{"compound": "Ca1 Cl2 H2 Yb1", "space_group": "P4mm", "method": "r2SCAN meta-GGA", "u_rms of Cl along c at 298 K [Å]": 0.112, "√⟨u_⊥c²⟩ of Cl at 298 K [Å]": 0.100}
{"compound": "Cl5 Na1 Np1 Tl1", "space_group": "C2/c", "method": "r2SCAN+U", "spontaneous magnetization [T]": 0.18}
{"compound": "Ba1 Fe2 O14 P4", "space_group": "C2/c", "method": "r2SCAN+U", "density-of-states mass of conduction electrons [m_0]": 7.2, "Nc at 300 K [cm^-3]": 4.9e+20, "energy offset of the next same-spin conduction band [eV]": 0.03, "absolute energy difference between the majority- and minority-spin conduction band edges [eV]": 0.22, "hole effective mass mp* [m_0]": 4.6, "density of states effective mass of holes [m_0]": 4.2}
{"compound": "Cu1 Ni8", "space_group": "Immm", "method": "r2SCAN meta-GGA", "density ρ [g/cm^3]": 9.28, "ΔE vs. competing phases [meV per atom]": 22, "cohesive energy [eV/atom]": 4.53, "electronic density of states at the Fermi level N(EF) [per eV per atom]": 1.09}
{"compound": "Dy1 Na1 P2 S6", "space_group": "P-1", "method": "r2SCAN meta-GGA", "shortest P–S distance [Å]": 2.01, "shortest Dy–S distance [Å]": 2.77, "shortest Na–S distance [Å]": 2.86}
{"compound": "Bi2 O8 Sb1 V1", "space_group": "I-4", "system": "superlattice, 1/1 stacking", "method": "WC", "harmonic average of the effective mass of holes over crystal directions [m_0]": 1.203}
{"compound": "Mg2CoH5", "space_group": "P4/nmm", "method": "r2SCAN meta-GGA", "mean phonon frequency ⟨ω⟩ for Mg atoms [1/cm]": 227, "mean phonon frequency ⟨ω⟩ for Co atoms [1/cm]": 244, "mean phonon frequency ⟨ω⟩ for H atoms [1/cm]": 1113}
{"compound": "Cd1 F6 Ni1", "space_group": "R-3", "method": "r2SCAN meta-GGA", "a-axis lattice constant [Å]": 4.948, "c-axis length [Å]": 13.82}
{"compound": "Sn1 U1", "space_group": "R-3m", "system": "uniaxial ε_[0001] = +2.4%, ε⊥ = 0", "method": "GGA-PBEsol", "density of electronic states g(E) within roughly 0.2 eV on either side of the Fermi level [states/eV per atom]": 2.184, "spin polarization near the Fermi level [%]": 56.16, "maximum site-projected spin moment [μB]": 1.805, "elastic strain energy [meV per atom]": 7.878, "uniaxial normal stress (compression negative) [GPa]": 4.506}
{"compound": "Ga8 Pd1 Sc2", "space_group": "P4/mmm", "method": "r2SCAN meta-GGA", "enthalpy of formation [eV/atom]": -0.49}
{"compound": "Cl1 O4 Pb1 Re1", "space_group": "Pmn21", "method": "r2SCAN meta-GGA", "remark": "signs depend on the cell's orientation", "second harmonic generation (SHG) coefficient d31 [pm/V]": -2.43, "second harmonic generation (SHG) coefficient d32 [pm/V]": -0.73, "second harmonic generation (SHG) coefficient d33 [pm/V]": -0.38}
{"compound": "Au1 Sc2 Y1", "space_group": "Immm", "method": "r2SCAN meta-GGA", "shortest Sc–Au distance [Å]": 2.87, "shortest Y–Au distance [Å]": 3.09}
{"compound": "spinel CuV2S4", "method": "r2SCAN + spin-orbit coupling", "spin magnetization [T]": 0.29}
{"compound": "Al4 Fe3 Mn2", "space_group": "P-3m1", "method": "r2SCAN meta-GGA", "density ρ [g/cm^3]": 5.44, "ΔE vs. competing phases [meV per atom]": 49, "cohesive energy [eV/atom]": 4.10, "electronic density of states at the Fermi level N(EF) [per eV per atom]": 0.50}
{"compound": "Al6 Gd1 Y1", "space_group": "P-6m2", "method": "r2SCAN meta-GGA", "partial DOS of Gd 5d states at EF per eV and Gd atom": 0.47, "partial DOS of Gd 4f states at EF per eV and Gd atom": 0.036, "partial DOS of Y 4d states at EF per eV and Y atom": 0.48, "partial DOS of Al 3p states at EF per eV and Al atom": 0.20}
{"compound": "amorphous Ge0.25Sb0.25Se0.5", "method": "r2SCAN+rVV10", "remark": "a learned potential made the glass", "density ρ [g/cm^3]": 5.08}